Computed values

## LaV$_3$O$_6$ (C2/m)
r2SCAN+U results
calculated direct gap E$_g$^dir: 1.00 eV

## Tl$_3$TmBi$_2$Se$_6$ (C2/m)
r2SCAN+rVV10 shifted to the HSE06 gap results
remark: 4f levels left out
calculated E$_{onset}$ − E$_g$: 0.68 eV
direct absorption edge (α = 10 μm⁻¹): 2.23 eV
direct absorption coefficient at 589 nm: 7.3 per μm
η$_{max}$ of an ideal 0.5 μm thick solar cell (direct transitions only): 14.6 %